r2SCAN meta-GGA predicts that hexagonal Hf₄InC₂As (P6̄m2, hexagonal) has a unit-cell volume of 133.3 Å³, a number of atoms in the cell of 8 and a volume per atom of 16.66 Å³.

PET-OMat-S (machine-learned potential) predicts that 2H-BaMnO₃ (P6₃/mmc, hexagonal) (remark: not the ground state) has a unit-cell volume of 144.1 Å³, a number of formula units Z of 2 and a volume per atom of 14.41 Å³.

revPBE predicts that LuAlSn (Imma) has a unit cell volume of 278.2 Å³, a number of formula units Z of 4 and a volume per atom of 23.18 Å³.

HSE06 hybrid DFT gives LaSiTe3 (R-3) a unit cell volume (hexagonal axes) of 1178 Å³ and a number of formula units Z of 6.

MACE-MPA-0 (machine-learned potential) gives monoclinic Cd₂HfSiO₆ (Cm, monoclinic) a conventional cell volume (20 atoms) of 229.6 Å³ and a volume per atom of 11.48 Å³.

MS1 gives tetragonal LaPdGa₅ (P4/mmm, tetragonal) a unit-cell volume (7 atoms) of 136.3 Å³.

r²SCAN+rVV10 gives monoclinic NaAgNi₂V₂O₈ (P2₁/m, monoclinic) a unit-cell volume (Z = 2) of 347.8 Å³.

MACE-MPA-0 (machine-learned potential) gives CsK3Pb4O6 (R3) a unit cell volume (hexagonal axes) of 1044 Å³, a number of formula units Z of 3 and a volume per atom of 24.85 Å³.

SevenNet-0 (machine-learned potential) predicts that rhombohedral MnGe₃SSe₃ (R3m, rhombohedral) (remark: doubtful: it relaxed to a cell whose proportions differ from the given one's by over 8%) has a conventional cell volume (hexagonal axes, 24 atoms) of 543.6 Å³ and a volume per atom of 22.65 Å³.

HSEsol predicts that cubic CaAlNi₄ (F4̄3m, cubic) has a unit cell volume (Z = 4) of 312.3 Å³ and a volume per atom of 13.01 Å³.

r2SCAN meta-GGA predicts that BaPbZr2O6 (Pmm2) has a volume of the unit cell of 147.9 Å³ and a number of atoms in the cell of 10.

r2SCAN meta-GGA predicts that monoclinic LiCa₂Mg₂AlN₄ (P2₁/c, monoclinic) has a unit cell volume of 490.8 Å³ and a number of atoms in the cell of 40.